First-principles data

MoO$_{5}$Si (space group #9) | r²SCAN+rVV10 | cell volume V: 360.9 Å³ | number of atoms in the cell: 28
ScMg2Rh3 (space group P4/mmm) | r2SCAN meta-GGA | cell volume V: 91.98 Å³ | number of atoms in the cell: 6
LiNaTe$_{4}$Y$_{2}$ (space group #8) | r2SCAN meta-GGA | cell volume V: 483.7 Å³ | number of formula units Z: 2
Cs2Ba2Cl5Br (space group Cmmm) | PET-OMAD-S (machine-learned potential) | cell volume V: 855.4 Å³ | number of atoms in the cell: 20